Mn2CoCs2S4 (C222, #21) / r²SCAN / energy of bipolar splitting: 0.00 eV
CrFe2O4 (Imma, #74) / r2SCAN+U / energy of bipolar splitting: 0.69 eV